First-principles data

| compound | symmetry | method | result |
|---|---|---|---|
| MgO2Zn | P3m1, #156 | MACE-MPA-0+D3(BJ) (machine-learned potential) | unit cell volume 47.92 Å³; number of formula units Z 1; volume per atom 11.98 Å³ |
| Cd3HgSe4 | R3m | mBEEF | cell volume (hexagonal axes) 705.1 Å³; number of formula units Z 3 |
| Br10CoPm6 | P-1, #2 | r²SCAN+rVV10 | unit cell volume 549.3 Å³; number of formula units Z 1 |
| NaOSi | P-3m1, #164 | DFT-r2SCAN | unit cell volume (Z = 2) 92.34 Å³ |
| AgNY3 | Imma, #74 | DFT-r2SCAN | unit-cell volume 433.2 Å³; number of atoms in the cell 20 |
| Al4Nb2Y | I4/mmm, #139 | DFT-r2SCAN | unit cell volume 259.5 Å³; number of formula units Z 2; volume per atom 18.54 Å³ |
| GaN3ScY | Pm, #6 | MACE-MPA-0 (machine-learned potential) | volume of the conventional unit cell 148.8 Å³; number of atoms in the cell 12; volume per atom 12.40 Å³ |
| ordered Cd0.6Zn0.4Se0.6S0.4 | Cm, #8 | DFT-HSE06 | unit cell volume (20 atoms) 501.1 Å³; volume per atom 25.05 Å³ |
| BiBr6CsMg | P312, #149 | DFT-PBEsol | unit cell volume 354.8 Å³; number of atoms in the cell 9 |
| SiC | Cmc21 | DFT-PBE | cell volume V (Z = 20) 426.8 Å³; volume per atom 10.67 Å³ |
| B2NiO6Si | R-3, #148 | DFT-HSE06 | conventional cell volume (hexagonal axes) 241.8 Å³; number of formula units Z 3; volume per atom 8.060 Å³ |
| La2Mn2O3Te2 | I4/mmm, #139 | Hartree-Fock | volume of the unit cell 404.7 Å³; number of formula units Z 2 |
| Na3Se4V | P-43m, #215 | r²SCAN+rVV10 | unit cell volume (Z = 1) 342.9 Å³ |
| O2Se | Fdd2, #43 | DFT-PBEsol | cell volume V 333.8 Å³; number of formula units Z 8; volume per atom 13.91 Å³ |
| Fe2ScZr | Fm-3m, #225 | DFT-r2SCAN | unit cell volume 262.2 Å³; number of atoms in the cell 16; volume per atom 16.39 Å³ |
| hauerite (MnS2) | Pa-3 | r²SCAN0 | volume of the conventional unit cell 228.4 Å³; number of formula units Z 4; volume per atom 19.03 Å³ |
| AsBaZn | I-4m2, #119 | DFT-r2SCAN | unit cell volume (12 atoms) 336.0 Å³; volume per atom 28.00 Å³ |
| SnHgZn3S3Te2 | Cm | r²SCANh | cell volume 516.3 Å³; number of atoms in the cell 20 |
| Mg2Pb3S4Se | Imm2 | DFT-r2SCAN | volume of the conventional unit cell 611.3 Å³; number of atoms in the cell 20; volume per atom 30.57 Å³ |
| CsIrS2 | R3m, #160 | DFT-PBEsol | cell volume V (hexagonal axes, 12 atoms) 261.0 Å³ |
| TiMo6 | Fmmm | DFT-PBEsol | cell volume V (28 atoms) 429.6 Å³; volume per atom 15.34 Å³ |
| BaBr6O2U | P21, #4 | DFT-r2SCAN | unit-cell volume (Z = 2) 680.8 Å³; volume per atom 34.04 Å³ |
| Cu2HfZn | P4/mmm, #123 | DFT-PBEsol | volume of the unit cell 58.91 Å³; number of formula units Z 1 |
| FeGe | Pm-3m | PET-OMat-S (machine-learned potential) | unit-cell volume (2 atoms) 24.06 Å³ |